Calculated properties

PtNb8S20 [C2/m] by r²SCAN+rVV10 → elastic constant (C11) 62.3 GPa, elastic constant (C12) 19.3 GPa, elastic constant (C13) 30.2 GPa, elastic constant (C22) 177 GPa, elastic constant (C23) 21.7 GPa, elastic constant (C33) 64.1 GPa
Ca4MgAu [F-43m] by r2SCAN → elastic constant (C11) 46.0 GPa, elastic constant (C12) 20.9 GPa, elastic constant (C44) 10.3 GPa
Sc2HfZrN4 [P2/m] by r2SCAN → elastic constant (C11) 479 GPa, elastic constant (C12) 117 GPa, elastic constant (C13) 126 GPa, elastic constant (C22) 482 GPa, elastic constant (C23) 126 GPa, elastic constant (C33) 462 GPa
double perovskite LiLa2NbO6 by r2SCAN → elastic constant (C11) 209 GPa, elastic constant (C12) 64.0 GPa, elastic constant (C13) 78.6 GPa, elastic constant (C22) 132 GPa, elastic constant (C23) 76.1 GPa, elastic constant (C33) 169 GPa
Rh4Sn3As [Pm] by r2SCAN → elastic constant (C46) -4.1 GPa
Ti4PSe5 [C2/m] by r2SCAN → elastic constant (C46) -6.8 GPa
CoPdGe2 [Pmc21] by r2SCAN → elastic constant (C11) 185 GPa, elastic constant (C12) 104 GPa, elastic constant (C13) 111 GPa, elastic constant (C22) 215 GPa, elastic constant (C23) 93.8 GPa, elastic constant (C33) 233 GPa
V2Pd3 [I4/mmm] by r2SCAN → elastic constant (C11) 286 GPa, elastic constant (C12) 45.1 GPa, elastic constant (C13) 127 GPa, elastic constant (C33) 252 GPa, elastic constant (C44) 95.7 GPa, elastic constant (C66) 27.5 GPa
La2MnRhO6 [C2/m] by r²SCAN+U → elastic constant (C44) 51.1 GPa, elastic constant (C55) 65.0 GPa, elastic constant (C66) 11.0 GPa, elastic constant (C15) -14.3 GPa, elastic constant (C25) -23.0 GPa, elastic constant (C35) -27.6 GPa
Mg2SnBi [P4/mmm] by r²SCAN+rVV10 → elastic constant (C11) 62.5 GPa, elastic constant (C12) 58.9 GPa, elastic constant (C13) 33.9 GPa, elastic constant (C33) 75.1 GPa, elastic constant (C44) 11.3 GPa, elastic constant (C66) 8.7 GPa
Sr3Sc2O5Te [P4/mmm] by r2SCAN → elastic constant (C11) 176 GPa, elastic constant (C12) 95.7 GPa, elastic constant (C13) 46.3 GPa, elastic constant (C33) 113 GPa, elastic constant (C44) 42.3 GPa, elastic constant (C66) 80.8 GPa
YAl3N4 [Cm] by r2SCAN → elastic constant (C46) -4.3 GPa
CuHg2InSe4 [Cm] by r²SCAN+rVV10 → elastic constant (C11) 83.3 GPa, elastic constant (C12) 38.7 GPa, elastic constant (C13) 44.1 GPa, elastic constant (C22) 76.9 GPa, elastic constant (C23) 42.9 GPa, elastic constant (C33) 72.2 GPa
Mg7Pd2Ga2 [C2/m] by r2SCAN → elastic constant (C11) 114 GPa, elastic constant (C12) 49.8 GPa, elastic constant (C13) 32.5 GPa, elastic constant (C22) 104 GPa, elastic constant (C23) 45.5 GPa, elastic constant (C33) 124 GPa
Ca2Ir4Ga3Al [P-4m2] by r2SCAN → elastic constant (C11) 178 GPa, elastic constant (C12) 86.7 GPa, elastic constant (C13) 121 GPa, elastic constant (C33) 187 GPa, elastic constant (C44) 34.9 GPa, elastic constant (C66) 43.4 GPa
LaCrRuO6 [P-1] by r²SCAN+U → elastic constant (C24) -3.5 GPa, elastic constant (C25) 25.4 GPa, elastic constant (C26) 5.2 GPa, elastic constant (C34) 3.1 GPa, elastic constant (C35) 0.9 GPa, elastic constant (C36) 1.4 GPa